{"compound": "Re(0001) on top of B-ended W₂B(001) (CuAl2 structure)", "method": "r²SCAN+rVV10", "work of separation [J/m2]": 5.31, "work of adhesion (lesser of the work of separation and twice the metal surface energy) [J/m2]": 5.31, "Young contact angle θY [deg]": 49, "interlayer distance at the interface [Å]": 1.48}
{"compound": "trigonal ZnHfN₂", "space_group": "P3m1", "method": "perturbation theory (r²SCAN)", "ion-clamped dielectric constant passed to AMSET": 7.5}
{"compound": "baddeleyite-type hafnium oxide", "system": "calcium on the hafnium site neighboring tungsten on the hafnium site", "method": "HSE06", "remark": "the host may rearrange around Ca_Hf(0)", "complex binding energy (> 0 is attractive) for neutral pair from neutral constituents [eV]": 5.03}
{"compound": "rhombohedral Ga₂AlBN₄", "space_group": "R3m", "method": "PET-OMAD-S (machine-learned potential)", "E_form [eV per atom]": -0.8}
{"compound": "orthorhombic KTaB₂O₆", "space_group": "Pmn2₁", "method": "GW (G₀W₀@r²SCAN)", "theoretical bandgap [eV]": 6.4}
{"compound": "Bi2O2Te", "space_group": "I4/mmm", "method": "N12", "cell volume per atom [Å³/atom]": 20}
{"compound": "rhombohedral MoPd₃", "space_group": "R3̄m", "method": "RPA@r²SCAN", "E_form [eV per atom]": 0.0}
{"compound": "trigonal Ba₂H₃Cl", "space_group": "P3̄m1", "method": "LDA", "frequency of the lowest Γ-point optical mode (negative values denote imaginary frequencies) [cm^-1]": 75.52, "average electronic part of the relative permittivity": 4.725, "mean long-wavelength refractive index": 2.174, "birefringence (ne − no)": -0.176}